Simulation summary

GeMn3Nb2 (space group P6_3/mmc, hexagonal); r²SCAN (remark: other calculations of this phase find no net moment); total magnetic moment: 4.34 μB per formula unit
B2Zr (space group I4_1/amd, tetragonal); r²SCAN; total magnetic moment per formula unit: 0.00 μB
Cr3Ta2V (space group P6_3/mmc, hexagonal); r²SCAN; magnetic moment: 0.00 μB/formula unit
Ca2RuH4 (space group I4/mmm); r2SCANh; total magnetic moment: 0.00 μB/formula unit
Ga7AlO12 (space group P-1); r²SCAN; total spin moment per formula unit: 0.00 μB
K2MnS2 (space group Ibam); r2SCAN0 (remark: other calculations of this phase find no net moment); total spin moment: 5.0 μB/formula unit
Al2FeRh (space group P4/nmm, tetragonal); r²SCAN (remark: the magnetic order is undecided); total spin moment: 2.4 μB/formula unit
Ni2Ga2O5 (space group P63/mmc); r²SCAN (remark: another spin order may be lower); total magnetic moment: 4.01 μB per formula unit